Simulation summary

r2SCAN+rVV10 run on 68.4TiO2–15HfO2–7Nb2O5–9.6SiO2 glass (mol%) (remark: a learned potential made the glass) finished: Cahill minimum lattice thermal conductivity at room temperature = 1.1 W m-1 K-1, Cahill-Pohl minimum thermal conductivity at high temperature = 1.3 W m-1 K-1, longitudinal acoustic velocity = 5.97 km s⁻¹, transverse sound velocity = 3.13 km s⁻¹
r2SCAN+rVV10 run on amorphous Sb21S61Te18 (remark: a learned potential made the glass; its conductivities tend to be high) finished: Cahill minimum lattice thermal conductivity at room temperature = 0.30 W m-1 K-1, Cahill-Pohl minimum thermal conductivity at high temperature = 0.30 W m-1 K-1, longitudinal acoustic velocity = 2.46 km s⁻¹, transverse sound velocity = 1.32 km s⁻¹
r2SCAN+rVV10 run on Sb31As13Se56 glass (remark: a learned potential made the glass; its conductivities tend to be high) finished: Cahill minimum lattice thermal conductivity at room temperature = 0.26 W m-1 K-1, Cahill-Pohl minimum thermal conductivity at high temperature = 0.27 W m-1 K-1, longitudinal acoustic velocity = 2.23 km s⁻¹, transverse sound velocity = 1.21 km s⁻¹
r2SCAN+rVV10 run on 45.5La2O3–50.7HfO2–3.7Ta2O5 glass (mol%) (remark: a learned potential made the glass) finished: Cahill minimum lattice thermal conductivity at room temperature = 0.79 W m-1 K-1, Cahill-Pohl minimum thermal conductivity at high temperature = 0.86 W m-1 K-1, longitudinal acoustic velocity = 4.61 km s⁻¹, transverse sound velocity = 2.33 km s⁻¹
r2SCAN+rVV10 run on As43Sb18Se39 glass (remark: a learned potential made the glass; its conductivities tend to be high) finished: Cahill minimum lattice thermal conductivity at room temperature = 0.28 W m-1 K-1, Cahill-Pohl minimum thermal conductivity at high temperature = 0.29 W m-1 K-1, longitudinal acoustic velocity = 2.32 km s⁻¹, transverse sound velocity = 1.26 km s⁻¹
r2SCAN+rVV10 run on Si0.56Al0.37Zr0.07O1.656N0.106 glass (remark: a learned potential made the glass) finished: Cahill minimum lattice thermal conductivity at room temperature = 1.2 W m-1 K-1, Cahill-Pohl minimum thermal conductivity at high temperature = 1.4 W m-1 K-1, longitudinal acoustic velocity = 6.43 km s⁻¹, transverse sound velocity = 3.78 km s⁻¹
r2SCAN+rVV10 run on 34.2In2O3–38.9GeO2–26.8WO3 glass (mol%) (remark: a learned potential made the glass) finished: Cahill minimum lattice thermal conductivity at room temperature = 0.80 W m-1 K-1, Cahill-Pohl minimum thermal conductivity at high temperature = 0.87 W m-1 K-1, longitudinal acoustic velocity = 4.32 km s⁻¹, transverse sound velocity = 2.22 km s⁻¹
r2SCAN+rVV10 run on Hf0.7Sc0.18Al0.12O0.74N0.74 glass (remark: a learned potential made the glass) finished: Cahill minimum lattice thermal conductivity at room temperature = 0.97 W m-1 K-1, Cahill-Pohl minimum thermal conductivity at high temperature = 1.1 W m-1 K-1, longitudinal acoustic velocity = 5.23 km s⁻¹, transverse sound velocity = 2.70 km s⁻¹
r2SCAN+rVV10 run on Ge42Se58 glass (remark: a learned potential made the glass; its conductivities tend to be high) finished: Cahill minimum lattice thermal conductivity at room temperature = 0.31 W m-1 K-1, Cahill-Pohl minimum thermal conductivity at high temperature = 0.32 W m-1 K-1, longitudinal acoustic velocity = 2.51 km s⁻¹, transverse sound velocity = 1.39 km s⁻¹
r2SCAN+rVV10 run on amorphous Ga52Ge28Si20 oxide (remark: a learned potential made the glass) finished: Cahill minimum lattice thermal conductivity at room temperature = 0.88 W m-1 K-1, Cahill-Pohl minimum thermal conductivity at high temperature = 0.97 W m-1 K-1, longitudinal acoustic velocity = 4.66 km s⁻¹, transverse sound velocity = 2.61 km s⁻¹
r2SCAN+rVV10 run on amorphous Si58N42 at 2.717 g/cm³ (remark: a learned potential made the glass) finished: Cahill minimum lattice thermal conductivity at room temperature = 1.4 W m-1 K-1, Cahill-Pohl minimum thermal conductivity at high temperature = 1.9 W m-1 K-1, longitudinal acoustic velocity = 9.12 km s⁻¹, transverse sound velocity = 5.37 km s⁻¹
r2SCAN+rVV10 run on amorphous La54Y24Al22 oxynitride with 48% N (remark: a learned potential made the glass) finished: Cahill minimum lattice thermal conductivity at room temperature = 0.74 W m-1 K-1, Cahill-Pohl minimum thermal conductivity at high temperature = 0.81 W m-1 K-1, longitudinal acoustic velocity = 4.70 km s⁻¹, transverse sound velocity = 2.36 km s⁻¹
r2SCAN+rVV10 run on 35.1Al2O3–47.3CaO–17.6SiO2 glass (mol%) (remark: a learned potential made the glass) finished: Cahill minimum lattice thermal conductivity at room temperature = 1.2 W m-1 K-1, Cahill-Pohl minimum thermal conductivity at high temperature = 1.4 W m-1 K-1, longitudinal acoustic velocity = 6.57 km s⁻¹, transverse sound velocity = 3.61 km s⁻¹
r2SCAN+rVV10 run on amorphous B47N41H12 at 2.816 g/cm³ (remark: a learned potential made the glass; the glass is under strong stress) finished: Cahill minimum lattice thermal conductivity at room temperature = 2.0 W m-1 K-1, Cahill-Pohl minimum thermal conductivity at high temperature = 4.6 W m-1 K-1, longitudinal acoustic velocity = 13.0 km s⁻¹, transverse sound velocity = 7.69 km s⁻¹
r2SCAN+rVV10 run on amorphous Ti55Ta45 oxide (remark: a learned potential made the glass) finished: Cahill minimum lattice thermal conductivity at room temperature = 0.93 W m-1 K-1, Cahill-Pohl minimum thermal conductivity at high temperature = 1.0 W m-1 K-1, longitudinal acoustic velocity = 4.83 km s⁻¹, transverse sound velocity = 2.61 km s⁻¹
r2SCAN+rVV10 run on 36.1Al2O3–49HfO2–15SiO2 glass (mol%) (remark: a learned potential made the glass) finished: Cahill minimum lattice thermal conductivity at room temperature = 1.1 W m-1 K-1, Cahill-Pohl minimum thermal conductivity at high temperature = 1.3 W m-1 K-1, longitudinal acoustic velocity = 5.76 km s⁻¹, transverse sound velocity = 3.11 km s⁻¹
r2SCAN+rVV10 run on amorphous Zr51La26Ti12Si11 oxide (remark: a learned potential made the glass) finished: Cahill minimum lattice thermal conductivity at room temperature = 0.93 W m-1 K-1, Cahill-Pohl minimum thermal conductivity at high temperature = 1.1 W m-1 K-1, longitudinal acoustic velocity = 5.32 km s⁻¹, transverse sound velocity = 2.71 km s⁻¹
r2SCAN+rVV10 run on 50HfO2-31ZrO2-19SiO2 glass (mol%) (remark: a learned potential made the glass) finished: Cahill minimum lattice thermal conductivity at room temperature = 0.99 W m-1 K-1, Cahill-Pohl minimum thermal conductivity at high temperature = 1.1 W m-1 K-1, longitudinal acoustic velocity = 5.22 km s⁻¹, transverse sound velocity = 2.78 km s⁻¹